Computed values

RPBE predicts that the (010) surface plane of ZnCa [#63] has a ΔE_C (RPBE) of 2.74 eV.